Computed values

RbLiGa<sub>2</sub>S<sub>4</sub> in I-4, +3% isotropic strain within the (100) plane
functional: DFT-r2SCAN
volume per atom: 24.7 Å3/atom

Na<sub>3</sub>NbSe<sub>4</sub> in I-43m
functional: PET-OMAD-S (machine-learned potential)
volume per atom: 25.0 Å3/atom

Zr<sub>2</sub>RhPd<sub>5</sub> in Pbam
functional: DFT-r2SCAN
volume per atom: 15.8 Å3/atom

Sr<sub>4</sub>As<sub>2</sub>O in I4/mmm
functional: DFT-r2SCAN
volume per atom: 27.4 Å3/atom